Calculated properties

When BiCaO3 (space group R3, rhombohedral) (600 K) is calculated with r2SCAN, the lattice thermal conductivity κL in the a direction is 2.0 W m-1 K-1, the lattice thermal conductivity κl in the b direction is 2.0 W m-1 K-1 and the κL along c is 1.9 W m-1 K-1.

We ran r2SCAN on Nd2O2S (space group P-3m1) (at 300 K) and found that its lattice thermal conductivity κL in the a direction is 16 W m-1 K-1, its lattice thermal conductivity κl in the b direction is 16 W m-1 K-1 and its κL along c is 11 W m-1 K-1.

We ran r2SCAN on RuMgO4 (space group P21/c, monoclinic) (600 K) and found that its κ_lat is 4.2 W m-1 K-1, its phonon thermal conductivity of the isotopically pure crystal is 4.3 W m-1 K-1, its lattice thermal conductivity including grain-boundary scattering (100 nm grains) is 3.7 W m-1 K-1, its phonon thermal diffusivity is 1.2 mm²/s, its CV is 3.56 MJ/(m³ K) and its heat-capacity-weighted relative anharmonic linewidth (% of phonon frequency) is 4.7.

We ran r²SCAN+U on CoLa2Ba2Te2O12 (space group R-3, rhombohedral) (600 K) and found that its lattice thermal conductivity κL in the a direction is 1.6 W m-1 K-1, its lattice thermal conductivity κl in the b direction is 1.6 W m-1 K-1 and its κL along c is 1.3 W m-1 K-1.

We ran r²SCAN+U on MnCa3O4 (space group C2/m, monoclinic) (300 K) and found that its κ_lat is 5.4 W m-1 K-1, its phonon thermal conductivity of the isotopically pure crystal is 5.4 W m-1 K-1, its lattice thermal conductivity including grain-boundary scattering (100 nm grains) is 4.1 W m-1 K-1, its phonon thermal diffusivity is 2.0 mm²/s, its CV is 2.68 MJ/(m³ K) and its heat-capacity-weighted relative anharmonic linewidth (% of phonon frequency) is 4.3.

When NaZnHP2O7 (space group P-1) (at 300 K) is calculated with r2SCAN, the lattice thermal conductivity κL in the a direction is 1.9 W m-1 K-1, the lattice thermal conductivity κl in the b direction is 1.7 W m-1 K-1 and the κL along c is 1.6 W m-1 K-1.

Experiment gives CaSiO3 (P-1) a thermal conductivity of 2.5 W/(m K) (wollastonite). When wollastonite (monocalcium silicate) (space group P-1, triclinic) (300 K) is calculated with r2SCAN, the κ_lat is 4.6 W m-1 K-1, the phonon thermal conductivity of the isotopically pure crystal is 4.7 W m-1 K-1, the lattice thermal conductivity including grain-boundary scattering (100 nm grains) is 3.3 W m-1 K-1, the phonon thermal diffusivity is 2.2 mm²/s, the CV is 2.13 MJ/(m³ K) and the heat-capacity-weighted relative anharmonic linewidth (% of phonon frequency) is 2.0.

When orthorhombic barium silicide (space group Pnma, orthorhombic) (600 K) is calculated with r2SCAN, the κ_lat is 0.77 W m-1 K-1, the phonon thermal conductivity of the isotopically pure crystal is 0.78 W m-1 K-1, the lattice thermal conductivity including grain-boundary scattering (100 nm grains) is 0.63 W m-1 K-1, the phonon thermal diffusivity is 0.56 mm²/s, the CV is 1.37 MJ/(m³ K) and the heat-capacity-weighted relative anharmonic linewidth (% of phonon frequency) is 7.0.

When MgPdTeO6 (space group P-31c) (at 300 K) is calculated with r2SCAN, the lattice thermal conductivity κL in the a direction is 22 W m-1 K-1, the lattice thermal conductivity κl in the b direction is 22 W m-1 K-1 and the κL along c is 6.1 W m-1 K-1.

We ran r2SCAN on Ti2SrBaN4 (space group P4mm, tetragonal) (600 K) and found that its lattice thermal conductivity κL in the a direction is 4.4 W m-1 K-1, its lattice thermal conductivity κl in the b direction is 4.4 W m-1 K-1 and its κL along c is 2.6 W m-1 K-1.

When CoCrS3 (space group P21/m) (at 600 K) is calculated with r2SCAN, the lattice thermal conductivity κL in the a direction is 4.5 W m-1 K-1, the lattice thermal conductivity κl in the b direction is 8.8 W m-1 K-1 and the κL along c is 3.2 W m-1 K-1.

Experimentally, CaF2 (Fm-3m) has a thermal conductivity of 9.71 W/(m K) (cubic, single crystal, 309 K). When alpha-calcium difluoride (300 K) is calculated with r2SCAN, the κ_lat is 11 W m-1 K-1, the phonon thermal conductivity of the isotopically pure crystal is 11 W m-1 K-1, the lattice thermal conductivity including grain-boundary scattering (100 nm grains) is 8.7 W m-1 K-1, the phonon thermal diffusivity is 4.1 mm²/s, the CV is 2.70 MJ/(m³ K) and the heat-capacity-weighted relative anharmonic linewidth (% of phonon frequency) is 2.6.

When V3Mn2O8 (space group C2/m, monoclinic) (300 K) is calculated with r²SCAN+U, the κ_lat is 5.6 W m-1 K-1, the phonon thermal conductivity of the isotopically pure crystal is 5.6 W m-1 K-1, the lattice thermal conductivity including grain-boundary scattering (100 nm grains) is 4.0 W m-1 K-1, the phonon thermal diffusivity is 1.9 mm²/s, the CV is 2.87 MJ/(m³ K) and the heat-capacity-weighted relative anharmonic linewidth (% of phonon frequency) is 3.3.

When Sr2CoN2 (space group I4/mmm) (at 600 K) is calculated with r2SCAN, the lattice thermal conductivity κL in the a direction is 3.1 W m-1 K-1, the lattice thermal conductivity κl in the b direction is 3.1 W m-1 K-1 and the κL along c is 4.6 W m-1 K-1.

When Sn2Zn2AsP3 (space group C2, monoclinic) (600 K) is calculated with r2SCAN, the lattice thermal conductivity κL in the a direction is 12 W m-1 K-1, the lattice thermal conductivity κl in the b direction is 11 W m-1 K-1 and the κL along c is 11 W m-1 K-1.

We ran r2SCAN on SnCdGeAsP (space group P1, triclinic) (300 K) and found that its lattice thermal conductivity κL in the a direction is 3.7 W m-1 K-1, its lattice thermal conductivity κl in the b direction is 3.2 W m-1 K-1 and its κL along c is 2.4 W m-1 K-1.

We ran r2SCAN on Cu3AsSe2S2 (space group Fmm2) (at 300 K) and found that its lattice thermal conductivity κL in the a direction is 4.0 W m-1 K-1, its lattice thermal conductivity κl in the b direction is 4.2 W m-1 K-1 and its κL along c is 3.3 W m-1 K-1.

When Ca2Nb2O7 (calcium pyroniobate) (space group C2/m, monoclinic) (600 K) is calculated with r2SCAN, the κ_lat is 2.6 W m-1 K-1, the phonon thermal conductivity of the isotopically pure crystal is 2.6 W m-1 K-1, the lattice thermal conductivity including grain-boundary scattering (100 nm grains) is 2.2 W m-1 K-1, the phonon thermal diffusivity is 1.1 mm²/s, the CV is 2.39 MJ/(m³ K) and the heat-capacity-weighted relative anharmonic linewidth (% of phonon frequency) is 6.6.

We ran r2SCAN on Mg2GeSiN4 (space group Pmn21, orthorhombic) (300 K) and found that its lattice thermal conductivity κL in the a direction is 75 W m-1 K-1, its lattice thermal conductivity κl in the b direction is 45 W m-1 K-1 and its κL along c is 70 W m-1 K-1.

When InBiBa2Se5 (space group Cmc21, orthorhombic) (300 K) is calculated with r²SCAN+rVV10, the κ_lat is 1.2 W m-1 K-1, the phonon thermal conductivity of the isotopically pure crystal is 1.3 W m-1 K-1, the lattice thermal conductivity including grain-boundary scattering (100 nm grains) is 0.97 W m-1 K-1, the phonon thermal diffusivity is 0.93 mm²/s, the CV is 1.33 MJ/(m³ K) and the heat-capacity-weighted relative anharmonic linewidth (% of phonon frequency) is 2.2.

When DyP5 (space group P21/m, monoclinic) (300 K) is calculated with r2SCAN, the κ_lat is 7.6 W m-1 K-1, the phonon thermal conductivity of the isotopically pure crystal is 7.6 W m-1 K-1, the lattice thermal conductivity including grain-boundary scattering (100 nm grains) is 4.1 W m-1 K-1, the phonon thermal diffusivity is 4.4 mm²/s, the CV is 1.73 MJ/(m³ K) and the heat-capacity-weighted relative anharmonic linewidth (% of phonon frequency) is 0.90.

We ran r2SCAN on RhZrSb (space group F-43m, cubic) (600 K) and found that its κ_lat is 9.4 W m-1 K-1, its phonon thermal conductivity of the isotopically pure crystal is 9.6 W m-1 K-1, its lattice thermal conductivity including grain-boundary scattering (100 nm grains) is 6.7 W m-1 K-1, its phonon thermal diffusivity is 4.8 mm²/s, its CV is 1.96 MJ/(m³ K) and its heat-capacity-weighted relative anharmonic linewidth (% of phonon frequency) is 0.72.

When Cu3Ho3Sb4 (space group I-43d, cubic) (300 K) is calculated with r2SCAN, the κ_lat is 2.1 W m-1 K-1, the phonon thermal conductivity of the isotopically pure crystal is 2.1 W m-1 K-1, the lattice thermal conductivity including grain-boundary scattering (100 nm grains) is 1.4 W m-1 K-1, the phonon thermal diffusivity is 1.1 mm²/s, the CV is 1.86 MJ/(m³ K) and the heat-capacity-weighted relative anharmonic linewidth (% of phonon frequency) is 1.3.

When CuBiS (space group P1, triclinic) (300 K) is calculated with r2SCAN, the lattice thermal conductivity κL in the a direction is 1.4 W m-1 K-1, the lattice thermal conductivity κl in the b direction is 0.97 W m-1 K-1 and the κL along c is 0.50 W m-1 K-1.